compound & symmetry & functional & calculated SOC-corrected band gap [eV] \\
\hline
orthorhombic Ce$_{2}$Pd$_{9}$Sb$_{3}$ & Cmcm & r²SCAN & 0.00 \\